DFT-LDA run on KNaN₂Cl [C2/m] (remark: doubtful: it includes the strain energy of another functional's geometry) finished: mixing enthalpy with respect to C2/m K₂N₂Cl and C2/m Na₂N₂Cl = 13.65 meV/atom